crystal; space group; system; method; remark; result; measured
RhPtB2; I-4m2; at 3 GPa; r2SCAN; -; "density of states within about 0.2 eV of the Fermi energy 0.448 states/eV per atom; mean Fermi velocity ⟨vF⟩ 5.048 10⁵ m/s"; -
GaBiS4; Cmmm; -; HSE06; -; density of states within about 0.2 eV of the Fermi energy 0.159 states/eV per atom; -
Au5Ca; P6/mmm; -; r2SCAN; doubtful; density of states within about 0.2 eV of the Fermi energy 0.312 states/eV per atom; -
Pt3SSe3Te2; Cm; -; rev-vdW-DF2; -; density of states within about 0.2 eV of the Fermi energy 0.295 states/eV per atom; -
NiNb2; P4/nmm; on the lattice of Nb2Pd; vdW-DF2; -; density of states within about 0.2 eV of the Fermi energy 1.069 states/eV per atom; -
SnNiCa; P4/nmm; +2% uniaxial strain along [001], other dimensions held; TPSS; -; density of states within about 0.2 eV of the Fermi energy 0.723 states/eV per atom; -
Al3WHf2; R-3m; -; HISS; -; "density of states within about 0.2 eV of the Fermi energy 0.408 states/eV per atom; polycrystalline shear modulus in the Voigt-Reuss-Hill approximation 114.7 GPa; isotropic Young's modulus in the Voigt–Reuss–Hill (VRH) scheme 278.0 GPa; stiffness matrix element C11 296.2 GPa; stiffness matrix element C12 83.73 GPa; stiffness matrix element C13 95.27 GPa"; -
CrMgO2; P4/mmm; -; LDA+SOC; not the ground state; "density of states within about 0.2 eV of the Fermi energy 0.319 states/eV per atom; highest spin moment of any atom 3.302 Bohr magnetons; maximum absolute site-resolved orbital moment m_orb 0.032 Bohr magnetons"; -
Y6In2C; Fm-3m; (111) surface, 5.6 Å film; r2SCAN; -; density of states within about 0.2 eV of the Fermi energy 1.258 states/eV per atom; -
Ba8Sr6Ir; R-3; (11-20) surface, 11.4 Å film; r2SCAN; -; density of states within about 0.2 eV of the Fermi energy 1.207 states/eV per atom; -
Sc2N; -; thin film exposing the (001) face, about 7 Å thick; r2SCAN; -; density of states within about 0.2 eV of the Fermi energy 1.194 states/eV per atom; -
GaAgAu2Ba; I-4m2; -; r2SCAN+SOC; -; density of states within about 0.2 eV of the Fermi energy 0.396 states/eV per atom; -
gold; -; -3% uniaxial strain along [001]; PBEsol; -; "density of states within about 0.2 eV of the Fermi energy 0.284 states/eV per atom; mean Fermi velocity ⟨vF⟩ 13.42 10⁵ m/s; isotropically averaged Drude plasma energy 8.928 eV; ab-plane unscreened plasma frequency 8.954 eV; c-axis unscreened plasma energy 8.876 eV; direction-averaged ρλ 8.376 10⁻¹⁶ Ω m²"; unstrained Au (Fm-3m): plasma energy = 8.6 eV (Drude fit to optical data), plasma energy = 8.83 eV (optical constants), plasma energy = 9.1 eV (Drude plasma energy)
Ta2Nb2C3; -; (11-20) film, about 8 Å thick (on the ordered crystal's own axes), with W for the outermost Ta; HSE06; -; density of states within about 0.2 eV of the Fermi energy 0.369 states/eV per atom; -
CrMn2Ni; Fm-3m; +1.2% biaxial strain in the (001) plane; PBEsol; doubtful; "density of states within about 0.2 eV of the Fermi energy 1.109 states/eV per atom; mean Fermi velocity ⟨vF⟩ 2.012 10⁵ m/s; spin polarization ratio near the Fermi energy -55.07 %; highest spin moment of any atom 2.429 Bohr magnetons; strain energy Es 1.191 meV per atom; mean in-plane stress σ∥ (positive = tensile) 1.597 GPa"; -
NaAu3MnTe4; P-43m; -; r2SCAN; doubtful; density of states within about 0.2 eV of the Fermi energy 0.448 states/eV per atom; -
TiNb3C2N2; Pmm2; -; HSE12+SOC; -; density of states within about 0.2 eV of the Fermi energy 0.290 states/eV per atom; -
Pb3SnC2Ge2; Pmm2; +1.6% biaxial strain in the (001) plane, other dimensions held; r2SCAN+SOC; -; "density of states within about 0.2 eV of the Fermi energy 0.247 states/eV per atom; strain energy Es 5.292 meV per atom; mean in-plane stress σ∥ (positive = tensile) 2.097 GPa"; -
Au5Ag; P4/mmm; on the lattice of Au5Cu; SOGGA; -; density of states within about 0.2 eV of the Fermi energy 0.260 states/eV per atom; -
Re3Si; Fm-3m; -; r2SCAN; -; "density of states within about 0.2 eV of the Fermi energy 0.682 states/eV per atom; mean Fermi velocity ⟨vF⟩ 4.299 10⁵ m/s; polycrystalline shear modulus in the Voigt-Reuss-Hill approximation 64.15 GPa; isotropic Young's modulus in the Voigt–Reuss–Hill (VRH) scheme 181.0 GPa; stiffness matrix element C11 413.2 GPa; stiffness matrix element C12 299.9 GPa"; -
InPd5Lu4; P4/mmm; on the lattice of Sc4Pd5In; r2SCAN-L; -; density of states within about 0.2 eV of the Fermi energy 0.539 states/eV per atom; -
Cu3AgRu2; Amm2; +3% uniaxial strain along [001]; r2SCAN; -; "density of states within about 0.2 eV of the Fermi energy 1.049 states/eV per atom; strain energy Es 4.668 meV per atom; uniaxial stress σ (positive in tension) 3.428 GPa"; -
Hf2PdAg; Fm-3m; -; LDA; -; "density of states within about 0.2 eV of the Fermi energy 1.091 states/eV per atom; mean Fermi velocity ⟨vF⟩ 3.813 10⁵ m/s"; -
PdTiTe4; P-3m1; on the lattice of PtPdTe4; rSCAN; doubtful: the average over energy may be far from the value at the Fermi level itself, and can even change the other way; density of states within about 0.2 eV of the Fermi energy 0.501 states/eV per atom; -
Sr2CdAu; Amm2; -; PBEsol; -; "density of states within about 0.2 eV of the Fermi energy 0.679 states/eV per atom; mean Fermi velocity ⟨vF⟩ 4.267 10⁵ m/s; polycrystalline shear modulus in the Voigt-Reuss-Hill approximation 12.76 GPa; isotropic Young's modulus in the Voigt–Reuss–Hill (VRH) scheme 33.91 GPa; isotropically averaged Drude plasma energy 3.783 eV; direction-averaged ρλ 20.00 10⁻¹⁶ Ω m²"; -
Ag3Ni5; Pmm2; -; OFR2; -; "density of states within about 0.2 eV of the Fermi energy 1.081 states/eV per atom; spin polarization ratio near the Fermi energy -62.98 %; highest spin moment of any atom 0.631 Bohr magnetons"; -
titanium diselenide; R3m; at 0.5 GPa; vdW-DF-cx; -; "density of states within about 0.2 eV of the Fermi energy 0.641 states/eV per atom; mean Fermi velocity ⟨vF⟩ 1.762 10⁵ m/s"; -
Ag3Mo5; C2/m; -; WC; -; density of states within about 0.2 eV of the Fermi energy 0.868 states/eV per atom; -
Ta2AgCu5; P4/mmm; -; r2SCAN; -; density of states within about 0.2 eV of the Fermi energy 0.349 states/eV per atom; -
AgCu3Nb6; Amm2; -2.25% biaxial strain in the (010) plane; SG4; -; density of states within about 0.2 eV of the Fermi energy 0.592 states/eV per atom; -
Ni2ScSb; Fm-3m; -; LDA; -; "density of states within about 0.2 eV of the Fermi energy 0.466 states/eV per atom; mean Fermi velocity ⟨vF⟩ 3.815 10⁵ m/s"; -
Mn3PdPt2; P3m1; -; HSE06; not the ground state; "density of states within about 0.2 eV of the Fermi energy 0.418 states/eV per atom; spin polarization ratio near the Fermi energy -30.55 %; highest spin moment of any atom 4.343 Bohr magnetons"; -